Simulation summary

With r2SCAN meta-GGA, we obtain for Mg6Pt2Ag (P-3m1) a unit cell volume of 158.1 Å³ and a number of formula units Z of 1.

Calculations on Au2Ag (No. 62) with r2SCAN meta-GGA yield a unit cell volume of 209.3 Å³ and a number of atoms in the cell of 12.

Calculations on Li(H2SeO3)(HSeO3) (Pc) with DFT (PBEsol) yield a unit cell volume (Z = 2) of 254.6 Å³.

With r2SCAN+U, we obtain for Mo7Al8FeO24 (No. 8) a unit cell volume of 950.4 Å³ and a number of formula units Z of 2.

Calculations on BiAg2Pd5 (No. 139) with r2SCAN meta-GGA yield a unit-cell volume (Z = 2) of 266.9 Å³ and a volume per atom of 16.68 Å³.

With PET-OMat-S (machine-learned potential), we obtain for TlAgSe2 (No. 156) a volume of the unit cell of 121.7 Å³, a number of atoms in the cell of 4 and a volume per atom of 30.42 Å³.

Calculations on BiAu2Ag5 (No. 71) with r2SCAN meta-GGA yield a volume of the conventional unit cell of 307.5 Å³ and a number of formula units Z of 2.

With r2SCAN meta-GGA, we obtain for B2 TlCa a unit cell volume (2 atoms) of 57.24 Å³.